Calculated properties

[DFT (r2SCAN)] ZrTi [Pmma]: CIELAB lightness L* = 83, redness (a*) = -3, CIELAB b* (+ yellow, − blue) = 2, C*ab = 3
[DFT (r2SCAN)] Sc2Cu2Bi [P4/mbm]: CIELAB lightness L* = 77, redness (a*) = 0.00, CIELAB b* (+ yellow, − blue) = -4, C*ab = 4
[DFT (r2SCAN)] YPd15Sb4 [P4/mmm, no. 123]: CIELAB lightness L* = 82, redness (a*) = 1, CIELAB b* (+ yellow, − blue) = 4, C*ab = 4
[r2SCAN+rVV10] CuSnTe2 [P2/m]: CIELAB lightness L* = 74, redness (a*) = -1, CIELAB b* (+ yellow, − blue) = 0.00, C*ab = 1
[DFT (r2SCAN)] Sc4Rh2PdCu [R-3m, no. 166]: CIELAB lightness L* = 73, redness (a*) = 4, CIELAB b* (+ yellow, − blue) = 19, C*ab = 19
[DFT (r2SCAN)] PdTi3S6 [P-31c, no. 163]: CIELAB lightness L* = 68, redness (a*) = 1, CIELAB b* (+ yellow, − blue) = 6, C*ab = 6
[DFT (r2SCAN)] HfTiAs2Te2 [Imm2, no. 44]: CIELAB lightness L* = 74, redness (a*) = 2, CIELAB b* (+ yellow, − blue) = -1, C*ab = 2
[DFT (r2SCAN)] Sc3GeN [P4/mbm]: CIELAB lightness L* = 66, redness (a*) = 0.00, CIELAB b* (+ yellow, − blue) = -2, C*ab = 2
[r2SCAN+rVV10] La4ZnTe3 [Cmmm, no. 65]: CIELAB lightness L* = 55, redness (a*) = 16, CIELAB b* (+ yellow, − blue) = 1, C*ab = 16
[DFT (r2SCAN)] NiPdGe [P4/nmm, no. 129]: CIELAB lightness L* = 77, redness (a*) = -1, CIELAB b* (+ yellow, − blue) = 3, C*ab = 3
[DFT (r2SCAN)] Ti3N2 [R-3c]: CIELAB lightness L* = 76, redness (a*) = 0.00, CIELAB b* (+ yellow, − blue) = 6, C*ab = 6
[DFT (r2SCAN)] EuAg2Al3 [P6/mmm]: CIELAB lightness L* = 83, redness (a*) = -2, CIELAB b* (+ yellow, − blue) = 8, C*ab = 9
[r2SCAN+rVV10] Ta2WTe6 [C2/m, no. 12]: CIELAB lightness L* = 69, redness (a*) = -1, CIELAB b* (+ yellow, − blue) = 0.00, C*ab = 1
[DFT (r2SCAN)] Ca5Zn4In [P4/mmm, no. 123]: CIELAB lightness L* = 79, redness (a*) = -3, CIELAB b* (+ yellow, − blue) = -4, C*ab = 5
[DFT (r2SCAN)] cementite (triiron carbide) [Pnma, no. 62]: CIELAB lightness L* = 81, redness (a*) = 0.00, CIELAB b* (+ yellow, − blue) = 4, C*ab = 4
[DFT (r2SCAN)] CaPd2Si [Pnma, no. 62]: CIELAB lightness L* = 77, redness (a*) = -5, CIELAB b* (+ yellow, − blue) = 5, C*ab = 7
[DFT (r2SCAN)] Hf4Rh7Sn6 [Im-3m, no. 229]: CIELAB lightness L* = 79, redness (a*) = -1, CIELAB b* (+ yellow, − blue) = 4, C*ab = 4
[DFT (r2SCAN)] RuZn3 [I4/mmm, no. 139]: CIELAB lightness L* = 74, redness (a*) = -1, CIELAB b* (+ yellow, − blue) = -2, C*ab = 2
[DFT (r2SCAN)] Pt3Ga [I4/mcm, no. 140]: CIELAB lightness L* = 82, redness (a*) = -1, CIELAB b* (+ yellow, − blue) = -1, C*ab = 1
[DFT (r2SCAN)] PtAuZn4 [C2/m, no. 12]: CIELAB lightness L* = 83, redness (a*) = 4, CIELAB b* (+ yellow, − blue) = 7, C*ab = 8
[r2SCAN+rVV10] Sr3MgO [Pm-3m, no. 221]: CIELAB lightness L* = 67, redness (a*) = 4, CIELAB b* (+ yellow, − blue) = -9, C*ab = 10
[DFT (r2SCAN)] La2PdPt4Zn3 [P-4m2, no. 115]: CIELAB lightness L* = 77, redness (a*) = 1, CIELAB b* (+ yellow, − blue) = 3, C*ab = 3
[DFT (r2SCAN)] SrRh2Ga [R-3m, no. 166]: CIELAB lightness L* = 82, redness (a*) = -1, CIELAB b* (+ yellow, − blue) = 7, C*ab = 7
[DFT (r2SCAN)] MgIrGa4 [Pmma, no. 51]: CIELAB lightness L* = 81, redness (a*) = -2, CIELAB b* (+ yellow, − blue) = 0.00, C*ab = 2